Y4GaAsS2 (space group P2/m) by r2SCAN -> formation energy from the elements -1.76 eV atom⁻¹
Mg3Zn8Ga (space group R3m) by r2SCAN -> main component V<sub>zz</sub> of the EFG tensor at Ga -0.68 ×10²¹ V/m², Ga quadrupolar asymmetry parameter η<sub>Q</sub> 0.00, Ga quadrupolar coupling constant C<sub>Q</sub> (absolute value) 2.81 MHz, position of the highest-frequency peak in the gallium NQR spectrum 1.41 MHz
Fe<sub>4</sub>Co<sub>3</sub>Pd intermetallic (space group I4/mmm) by PBEsol -> average volume per atom 11.6 A^3/atom
La<sub>4</sub>SiO<sub>2</sub> (space group Cmcm) by r2SCAN -> volume dependence of the magnetic moment, ∂ln m/∂ln V 0.39, incompressibility K 80.8 GPa
ScHf<sub>3</sub>Zr<sub>2</sub> intermetallic (space group P-62m) by HSE06 -> softest optical mode frequency at q = 0 (negative if unstable) 99.00 cm-1
Ba₃S₆TlU (space group #167), at T = 300 K by r2SCAN+rVV10 -> phonon thermal conductivity (κ<sub>ph</sub>) 1.1 W/(m K), lattice thermal conductivity κ<sub>l</sub> in the absence of isotopic disorder 1.1 W/(m K), lattice thermal conductivity including grain-boundary scattering (100 nm grains) 0.84 W/(m K), phonon thermal diffusivity D<sub>ph</sub> 0.79 mm²/s, volumetric specific heat at constant volume 1.35 MJ/(m³ K), heat-capacity-weighted phonon–phonon linewidth in per cent of frequency 3.1
Ca<sub>3</sub>Zn<sub>2</sub>P<sub>4</sub> (calcium zinc phosphide) (space group C2/m), at a temperature of 300 K by r2SCAN -> phonon thermal conductivity (κ<sub>ph</sub>) 3.9 W/(m K), lattice thermal conductivity κ<sub>l</sub> in the absence of isotopic disorder 3.9 W/(m K), lattice thermal conductivity including grain-boundary scattering (100 nm grains) 2.8 W/(m K), phonon thermal diffusivity D<sub>ph</sub> 2.0 mm²/s, volumetric specific heat at constant volume 1.88 MJ/(m³ K), heat-capacity-weighted phonon–phonon linewidth in per cent of frequency 1.9
La in place of Ti at the interface of C49-TiSi2(010) on Si0.5Ge0.5(001), 1.62×10¹⁴ per cm² by r2SCAN (remark: a lone dopant may differ; an idealized interface; this method failed its lab check) -> electron SBH 0.33 eV, p-type SBH 0.26 eV
Na<sub>2</sub>Ni(SeO<sub>4</sub>)<sub>2</sub>·2H<sub>2</sub>O (space group P-1) by r2SCAN+U -> formation energy from the elements -1.26 eV atom⁻¹
KSrIrH<sub>6</sub> (potassium strontium iridium hydride) (space group F-43m) by r2SCAN with spin–orbit coupling -> valence-band split-off energy 0.59 eV, magnitude of the valence-band spin splitting 0.00 meV, conduction-band spin splitting Δ<sub>c</sub> 0.00 meV, SOC-induced spin-splitting parameter α (conduction band) 0.10 eV Å
ordered Cd<sub>0.5</sub>Zn<sub>0.5</sub>SnSb<sub>2</sub> (space group I-4) by r2SCAN+rVV10 -> main component V<sub>zz</sub> of the EFG tensor at Sb -25.3 ×10²¹ V/m², Sb quadrupolar asymmetry parameter η<sub>Q</sub> 0.66, Sb quadrupolar coupling constant C<sub>Q</sub> (absolute value) 332 MHz, position of the highest-frequency peak in the antimony NQR spectrum 92.9 MHz
BaAuF6 (space group C2/m) by r2SCAN (remark: has imaginary modes) -> frequency of the most unstable phonon mode -87 cm-1, phonon cutoff frequency 656 cm-1, highest zone-centre LO frequency 656 cm-1
1T-VSe<sub>2</sub> by optB88-vdW -> magnetic moment 0.23 μB/atom
orthorhombic CaGeO<sub>3</sub> perovskite, p-type transport by r2SCAN with spin–orbit coupling -> thermopower S with 1e+18 carriers/cm³ at room temperature 674 uV/K, thermopower S with 1e+19 carriers/cm³ at room temperature 476 uV/K, thermopower S with 1e+20 carriers/cm³ at room temperature 283 uV/K, thermopower S with 1e+21 carriers/cm³ at room temperature 124 uV/K
TlBiTe<sub>2</sub> (thallium bismuth telluride) (space group R-3m), conduction-band electrons by HSE06 with spin–orbit coupling -> thermopower S with 1e+18 carriers/cm³ at 900 K -7 uV/K, thermopower S with 1e+19 carriers/cm³ at 900 K -46 uV/K, thermopower S with 1e+20 carriers/cm³ at 900 K -158 uV/K, thermopower S with 1e+21 carriers/cm³ at 900 K -78 uV/K
V<sub>3</sub>O<sub>2</sub>F<sub>5</sub> (space group Immm) by r2SCAN+U -> electron effective mass for density of states calculations 2.6 m₀, effective DOS N<sub>c</sub> (T = 300 K) 1.1e+20 cm⁻³, energy separation to the next conduction band of the same spin 0.35 eV, hole mass 7.1 m₀, m<sub>dh</sub>* 10 m₀, effective density of states in the valence band at room temperature 8e+20 cm⁻³